{"formula": "Cs2PaSnTe4", "sg": "P2/m", "xc": "r²SCAN+rVV10", "volume of the conventional unit cell [Å³]": 323.8, "number of atoms in the cell": 8, "volume per atom [Å³]": 40.48}
{"formula": "zinc-blende HgTe", "xc": "PBEsol+D3(BJ)", "cell volume (Z = 4) [Å³]": 274.6}
{"formula": "Ta", "sg": "Fm-3m", "xc": "DFT-PBE", "unit-cell volume (4 atoms) [Å³]": 75.07, "volume per atom [Å³]": 18.77}
{"formula": "SnGeSi", "sg": "C2/m, No. 12", "xc": "DFT-PBEsol", "conventional cell volume (12 atoms) [Å³]": 303.0}
{"formula": "CaCd₂Te₃", "sg": "Cc, No. 9", "xc": "r²SCAN+rVV10", "unit cell volume (Z = 4) [Å³]": 901.0}
{"formula": "ilmenite-type ZnSnO₃", "sg": "R3̄, No. 148", "xc": "rigid-ion Morse (force field)", "volume of the conventional unit cell (hexagonal axes, Z = 6) [Å³]": 336.6}
{"formula": "LaZn3Al", "sg": "I4mm", "xc": "DFT (r2SCAN)", "volume of the unit cell [Å³]": 197.2, "number of formula units Z": 2}
{"formula": "SrHfO2", "sg": "R3m", "xc": "DFT (r2SCAN)", "remark": "doubtful", "unit-cell volume (hexagonal axes, 12 atoms) [Å³]": 222.6, "volume per atom [Å³]": 18.55}
{"formula": "Ag₂BeSiTe₄", "sg": "I4̄, No. 82", "xc": "HSEsol", "volume of the conventional unit cell (Z = 2) [Å³]": 433.8}
{"formula": "VCl₃", "sg": "C2/c, No. 15", "xc": "r²SCAN+U+rVV10", "unit cell volume (16 atoms) [Å³]": 382.1}
{"formula": "Sr3SeS2", "sg": "P-3m1", "xc": "DFT-PBEsol", "remark": "doubtful: it relaxed to a cell whose proportions differ from the given one's by over 8%", "cell volume [Å³]": 165.6, "number of formula units Z": 1}
{"formula": "YPt₄Al", "sg": "Cmmm, No. 65", "xc": "DFT (r2SCAN)", "unit-cell volume [Å³]": 210.4, "number of formula units Z": 2, "volume per atom [Å³]": 17.53}